Within r²SCAN, the barium palladium scandium oxide Ba<sub>8</sub>Pd<sub>4</sub>Sc<sub>3</sub>O<sub>18</sub> [Pm-3m, #221] is found to have a cell volume of 546.5 Å³ and a number of formula units Z of 1. defect chalcopyrite cadmium thioaluminate was studied in r²SCAN, where its cell volume (Z = 2) equals 318.5 Å³ and its volume per atom equals 22.75 Å³. Within HSE, NaCrTiS4 [Cm] is found to have a unit cell volume (Z = 2) of 286.4 Å³. Cd<sub>3</sub>Hg<sub>2</sub>SSe<sub>4</sub> [R3m, #160] was studied in MS-PBEl, where its volume of the unit cell (hexagonal axes) equals 867.7 Å³, its number of formula units Z equals 3 and its volume per atom equals 28.92 Å³. vanadium dioxide [P2<sub>1</sub>/c, #14] was studied in HSE, where its unit cell volume equals 131.5 Å³ and its number of atoms in the cell equals 12. Within r²SCAN, Ta6GeBi [P4/nmm] is found to have a unit cell volume (Z = 2) of 309.8 Å³. Within GGA-PBEsol, CaCu5-type SrCu<sub>5</sub> [P6/mmm, #191] is found to have a cell volume V (6 atoms) of 92.33 Å³ and a volume per atom of 15.39 Å³. Within r²SCAN+SOC, the Ti-Al compound TiAl<sub>6</sub> [C2/m, #12] is found to have a unit cell volume (Z = 2) of 226.3 Å³.